Computed values

r2SCAN meta-GGA gives PrRuSi2 (P21/m, monoclinic) a vibrational entropy S_vib at T = 50 K of 8.0 J/(mol K), a vibrational entropy S_vib at T = 100 K of 30.8 J/(mol K), a vibrational entropy S_vib at T = 200 K of 75.6 J/(mol K), a vibrational entropy S_vib at T = 298 K of 109.6 J/(mol K), a vibrational entropy S_vib at T = 600 K of 174.8 J/(mol K) and a vibrational entropy S_vib at T = 1000 K of 224.8 J/(mol K).
r2SCAN meta-GGA gives BaMo2O5(SeO3)2 (Cmc21) a vibrational entropy S_vib at T = 50 K of 42 J/(mol K), a vibrational entropy S_vib at T = 100 K of 118 J/(mol K), a vibrational entropy S_vib at T = 200 K of 254 J/(mol K), a vibrational entropy S_vib at T = 298 K of 363 J/(mol K), a vibrational entropy S_vib at T = 600 K of 598 J/(mol K) and a vibrational entropy S_vib at T = 1000 K of 790 J/(mol K).
r2SCAN meta-GGA predicts that Sr3Al2WO9 (P-3m1, trigonal) has a vibrational entropy S_vib at T = 50 K of 15 J/(mol K), a vibrational entropy S_vib at T = 100 K of 66 J/(mol K), a vibrational entropy S_vib at T = 200 K of 183 J/(mol K), a vibrational entropy S_vib at T = 298 K of 285 J/(mol K), a vibrational entropy S_vib at T = 600 K of 508 J/(mol K) and a vibrational entropy S_vib at T = 1000 K of 690 J/(mol K).
r2SCAN+rVV10 gives BaCa2Te3 (P-3m1, trigonal) a vibrational entropy S_vib at T = 50 K of 42.0 J/(mol K), a vibrational entropy S_vib at T = 100 K of 110.4 J/(mol K), a vibrational entropy S_vib at T = 200 K of 202.2 J/(mol K), a vibrational entropy S_vib at T = 298 K of 259.8 J/(mol K), a vibrational entropy S_vib at T = 600 K of 363.0 J/(mol K) and a vibrational entropy S_vib at T = 1000 K of 439.2 J/(mol K).
r2SCAN+rVV10 predicts that BaAsS3 (P21/c, monoclinic) has a vibrational entropy S_vib at T = 50 K of 24.5 J/(mol K), a vibrational entropy S_vib at T = 100 K of 64.0 J/(mol K), a vibrational entropy S_vib at T = 200 K of 126.0 J/(mol K), a vibrational entropy S_vib at T = 298 K of 169.5 J/(mol K), a vibrational entropy S_vib at T = 600 K of 252.5 J/(mol K) and a vibrational entropy S_vib at T = 1000 K of 315.0 J/(mol K).
r2SCAN+U predicts that BaMg4Mn6O15 (Im-3m, cubic) has a vibrational entropy S_vib at T = 50 K of 34 J/(mol K), a vibrational entropy S_vib at T = 100 K of 99 J/(mol K), a vibrational entropy S_vib at T = 200 K of 278 J/(mol K), a vibrational entropy S_vib at T = 298 K of 452 J/(mol K), a vibrational entropy S_vib at T = 600 K of 842 J/(mol K) and a vibrational entropy S_vib at T = 1000 K of 1157 J/(mol K).
r2SCAN meta-GGA predicts that Ta2Ir2GaSb (I-42d, tetragonal) has a vibrational entropy S_vib at T = 50 K of 16.8 J/(mol K), a vibrational entropy S_vib at T = 100 K of 64.8 J/(mol K), a vibrational entropy S_vib at T = 200 K of 147.0 J/(mol K), a vibrational entropy S_vib at T = 298 K of 202.2 J/(mol K), a vibrational entropy S_vib at T = 600 K of 304.2 J/(mol K) and a vibrational entropy S_vib at T = 1000 K of 379.8 J/(mol K).
r2SCAN meta-GGA gives Na4Zr2Si3O12 (R-3c) a vibrational entropy S_vib at T = 50 K of 38 J/(mol K), a vibrational entropy S_vib at T = 100 K of 126 J/(mol K), a vibrational entropy S_vib at T = 200 K of 296 J/(mol K), a vibrational entropy S_vib at T = 298 K of 435 J/(mol K), a vibrational entropy S_vib at T = 600 K of 737 J/(mol K) and a vibrational entropy S_vib at T = 1000 K of 985 J/(mol K).
r2SCAN meta-GGA gives ZnAlPS (R3m, rhombohedral) a vibrational entropy S_vib at T = 50 K of 7.6 J/(mol K), a vibrational entropy S_vib at T = 100 K of 27.6 J/(mol K), a vibrational entropy S_vib at T = 200 K of 67.6 J/(mol K), a vibrational entropy S_vib at T = 298 K of 99.6 J/(mol K), a vibrational entropy S_vib at T = 600 K of 163.6 J/(mol K) and a vibrational entropy S_vib at T = 1000 K of 213.6 J/(mol K).
r2SCAN meta-GGA gives NaNdO2 (I41/amd, tetragonal) a vibrational entropy S_vib at T = 50 K of 8.4 J/(mol K), a vibrational entropy S_vib at T = 100 K of 28.0 J/(mol K), a vibrational entropy S_vib at T = 200 K of 69.2 J/(mol K), a vibrational entropy S_vib at T = 298 K of 101.2 J/(mol K), a vibrational entropy S_vib at T = 600 K of 165.6 J/(mol K) and a vibrational entropy S_vib at T = 1000 K of 215.6 J/(mol K).
r2SCAN meta-GGA gives B2 MgRh a vibrational entropy S_vib at T = 50 K of 5.0 J/(mol K), a vibrational entropy S_vib at T = 100 K of 17.8 J/(mol K), a vibrational entropy S_vib at T = 200 K of 41.6 J/(mol K), a vibrational entropy S_vib at T = 298 K of 58.8 J/(mol K), a vibrational entropy S_vib at T = 600 K of 92.0 J/(mol K) and a vibrational entropy S_vib at T = 1000 K of 117.2 J/(mol K).
r2SCAN meta-GGA predicts that chalcopyrite GaAs0.5P0.5 has a vibrational entropy S_vib at T = 50 K of 5.2 J/(mol K), a vibrational entropy S_vib at T = 100 K of 17.6 J/(mol K), a vibrational entropy S_vib at T = 200 K of 40.6 J/(mol K), a vibrational entropy S_vib at T = 298 K of 57.6 J/(mol K), a vibrational entropy S_vib at T = 600 K of 90.6 J/(mol K) and a vibrational entropy S_vib at T = 1000 K of 115.6 J/(mol K).
r2SCAN+U gives AgNi(SO4)2 (P-1, triclinic) a vibrational entropy S_vib at T = 50 K of 25 J/(mol K), a vibrational entropy S_vib at T = 100 K of 72 J/(mol K), a vibrational entropy S_vib at T = 200 K of 158 J/(mol K), a vibrational entropy S_vib at T = 298 K of 230 J/(mol K), a vibrational entropy S_vib at T = 600 K of 391 J/(mol K) and a vibrational entropy S_vib at T = 1000 K of 530 J/(mol K).
r2SCAN+rVV10 predicts that Cs2PoI6 (Fm-3m, cubic) has a vibrational entropy S_vib at T = 50 K of 170.1 J/(mol K), a vibrational entropy S_vib at T = 100 K of 301.5 J/(mol K), a vibrational entropy S_vib at T = 200 K of 450.0 J/(mol K), a vibrational entropy S_vib at T = 298 K of 538.2 J/(mol K), a vibrational entropy S_vib at T = 600 K of 694.8 J/(mol K) and a vibrational entropy S_vib at T = 1000 K of 809.1 J/(mol K).
r2SCAN meta-GGA predicts that tetragonal strontium magnesium tungstate (Sr2MgWO6) has a vibrational entropy S_vib at T = 50 K of 17 J/(mol K), a vibrational entropy S_vib at T = 100 K of 61 J/(mol K), a vibrational entropy S_vib at T = 200 K of 148 J/(mol K), a vibrational entropy S_vib at T = 298 K of 220 J/(mol K), a vibrational entropy S_vib at T = 600 K of 371 J/(mol K) and a vibrational entropy S_vib at T = 1000 K of 493 J/(mol K).
r2SCAN meta-GGA predicts that AgCuMgF6 (P-31c, trigonal) has a vibrational entropy S_vib at T = 50 K of 20.7 J/(mol K), a vibrational entropy S_vib at T = 100 K of 63.9 J/(mol K), a vibrational entropy S_vib at T = 200 K of 153.0 J/(mol K), a vibrational entropy S_vib at T = 298 K of 224.1 J/(mol K), a vibrational entropy S_vib at T = 600 K of 368.1 J/(mol K) and a vibrational entropy S_vib at T = 1000 K of 479.7 J/(mol K).
r2SCAN meta-GGA predicts that Hf2NbC3 (P-3m1, trigonal) has a vibrational entropy S_vib at T = 50 K of 6.0 J/(mol K), a vibrational entropy S_vib at T = 100 K of 28.8 J/(mol K), a vibrational entropy S_vib at T = 200 K of 75.0 J/(mol K), a vibrational entropy S_vib at T = 298 K of 115.2 J/(mol K), a vibrational entropy S_vib at T = 600 K of 204.0 J/(mol K) and a vibrational entropy S_vib at T = 1000 K of 276.6 J/(mol K).
As measured, Zn2GeO4 (R-3) has a standard entropy of 145.12 J/(mol K) (298.15 K). r2SCAN meta-GGA gives cubic spinel zinc germanate (Zn2GeO4) (Fd-3m, cubic) a vibrational entropy S_vib at T = 50 K of 6.3 J/(mol K), a vibrational entropy S_vib at T = 100 K of 30.1 J/(mol K), a vibrational entropy S_vib at T = 200 K of 85.4 J/(mol K), a vibrational entropy S_vib at T = 298 K of 134.4 J/(mol K), a vibrational entropy S_vib at T = 600 K of 239.4 J/(mol K) and a vibrational entropy S_vib at T = 1000 K of 324.1 J/(mol K).
r2SCAN meta-GGA gives PdAu2O4 (P4/ncc, tetragonal) a vibrational entropy S_vib at T = 50 K of 12.6 J/(mol K), a vibrational entropy S_vib at T = 100 K of 43.4 J/(mol K), a vibrational entropy S_vib at T = 200 K of 102.9 J/(mol K), a vibrational entropy S_vib at T = 298 K of 151.9 J/(mol K), a vibrational entropy S_vib at T = 600 K of 256.9 J/(mol K) and a vibrational entropy S_vib at T = 1000 K of 342.3 J/(mol K).
Experiment gives HfF4 (monoclinic, C2/c) a standard entropy of 111 J/(mol K). r2SCAN meta-GGA gives tetragonal hafnium tetrafluoride (HfF4) a vibrational entropy S_vib at T = 50 K of 6.0 J/(mol K), a vibrational entropy S_vib at T = 100 K of 25.0 J/(mol K), a vibrational entropy S_vib at T = 200 K of 70.0 J/(mol K), a vibrational entropy S_vib at T = 298 K of 107.5 J/(mol K), a vibrational entropy S_vib at T = 600 K of 185.5 J/(mol K) and a vibrational entropy S_vib at T = 1000 K of 247.0 J/(mol K).
r2SCAN meta-GGA gives Ca4MgSi2N6 (Fddd, orthorhombic) a vibrational entropy S_vib at T = 50 K of 10 J/(mol K), a vibrational entropy S_vib at T = 100 K of 51 J/(mol K), a vibrational entropy S_vib at T = 200 K of 144 J/(mol K), a vibrational entropy S_vib at T = 298 K of 229 J/(mol K), a vibrational entropy S_vib at T = 600 K of 416 J/(mol K) and a vibrational entropy S_vib at T = 1000 K of 572 J/(mol K).
r2SCAN+U predicts that Sr4NiO6 (R-3c, rhombohedral) has a vibrational entropy S_vib at T = 50 K of 15 J/(mol K), a vibrational entropy S_vib at T = 100 K of 63 J/(mol K), a vibrational entropy S_vib at T = 200 K of 165 J/(mol K), a vibrational entropy S_vib at T = 298 K of 249 J/(mol K), a vibrational entropy S_vib at T = 600 K of 421 J/(mol K) and a vibrational entropy S_vib at T = 1000 K of 558 J/(mol K).
r2SCAN+U gives CoGaAlO4 (P4122, tetragonal) a vibrational entropy S_vib at T = 50 K of 2.8 J/(mol K), a vibrational entropy S_vib at T = 100 K of 17.5 J/(mol K), a vibrational entropy S_vib at T = 200 K of 61.6 J/(mol K), a vibrational entropy S_vib at T = 298 K of 105.0 J/(mol K), a vibrational entropy S_vib at T = 600 K of 205.8 J/(mol K) and a vibrational entropy S_vib at T = 1000 K of 290.5 J/(mol K).
Experimentally, ScI3 (R-3) has a standard entropy of 197.5 J/(mol K) (FeCl3 type, 298 K). r2SCAN+rVV10 predicts that scandium iodide (ScI3) (R-3, rhombohedral) has a vibrational entropy S_vib at T = 50 K of 39.6 J/(mol K), a vibrational entropy S_vib at T = 100 K of 86.8 J/(mol K), a vibrational entropy S_vib at T = 200 K of 147.2 J/(mol K), a vibrational entropy S_vib at T = 298 K of 185.2 J/(mol K), a vibrational entropy S_vib at T = 600 K of 254.0 J/(mol K) and a vibrational entropy S_vib at T = 1000 K of 304.8 J/(mol K).